DFT results

[revPBE+D3] Er3Al5O12 (erbium aluminum garnet) (Ia-3d, #230): volume of the conventional unit cell = 1715 Å³, number of formula units Z = 8
[PBEsol] Cs2ScInTe4 (C2, #5): unit cell volume (Z = 2) = 671.1 Å³
[PBEsol] DyTaO4 (P2/c) (remark: not the ground state; doubtful: the cells may be in different spin or electronic states, so their differences needn't come from the stated change): unit cell volume (12 atoms) = 145.9 Å³, volume per atom = 12.16 Å³
[PBE] Ga4AsPSb2 (P-4m2, #115): unit cell volume = 416.0 Å³, number of formula units Z = 2, volume per atom = 26.00 Å³
[r²SCAN] Mo5Cu (P4/mmm): cell volume (Z = 1) = 90.04 Å³
[PBE] SnPbGeSi3N8 (Pm): unit-cell volume = 180.7 Å³, number of atoms in the cell = 14
[optB88-vdW] PtPd2 (P-3m1, #164): conventional cell volume = 46.15 Å³, number of formula units Z = 1, volume per atom = 15.38 Å³
[r²SCAN] Mg12ZnIn3 (P4/mmm, #123): cell volume (Z = 1) = 345.8 Å³, volume per atom = 21.61 Å³
[r²SCAN] TiMn4Ga (F-43m, #216): unit cell volume (Z = 4) = 289.2 Å³, volume per atom = 12.05 Å³
[PBEsol] CaTi2O4-type magnesium aluminate: unit cell volume (Z = 4) = 239.9 Å³
[PBE] ZrTiSi (R3m, #160): cell volume (hexagonal axes, Z = 3) = 177.2 Å³, volume per atom = 19.69 Å³
[LDA] YVO4 (yttrium orthovanadate) (I41/amd, #141): cell volume V = 306.0 Å³, number of formula units Z = 4
[r²SCAN] Au2SiSe3 (Cc, #9): unit cell volume = 602.1 Å³, number of formula units Z = 4
[r²SCAN] LiHoMgWN4 (P21/c, #14): conventional cell volume = 430.1 Å³, number of formula units Z = 4, volume per atom = 13.44 Å³
[r²SCAN] FeRu2B3 (R32, #155): unit cell volume (hexagonal axes, 18 atoms) = 170.1 Å³
[GFN1-xTB (tight binding)] ordered PtS0.5Se1.5 (C2/m, #12): volume of the conventional unit cell (24 atoms) = 448.8 Å³, volume per atom = 18.70 Å³
[AM05] HfMo5 (Cmmm): conventional cell volume (12 atoms) = 190.6 Å³
[PET-OMat-S (machine-learned potential)] Cr2F5 (chromium(II,III) fluoride) (C2/c, #15): unit cell volume (Z = 4) = 384.1 Å³
[r²SCAN] NaCd14In (Amm2, #38): unit cell volume (32 atoms) = 713.6 Å³, volume per atom = 22.30 Å³
[optB86b-vdW] BiOS (Cmce, #64): unit cell volume = 440.9 Å³, number of formula units Z = 8
[r²SCAN] HfIrIn (P-62m, #189): unit cell volume (9 atoms) = 166.6 Å³, volume per atom = 18.51 Å³
[PBE] Ge2HfN4 (R3m): unit cell volume (hexagonal axes, Z = 6) = 486.5 Å³
[PBE] CsRbF2 (R-3m, #166): cell volume V (hexagonal axes) = 312.8 Å³, number of formula units Z = 3
[r²SCAN] Hf2MoRu (P4/mmm, #123): cell volume V (4 atoms) = 69.87 Å³, volume per atom = 17.47 Å³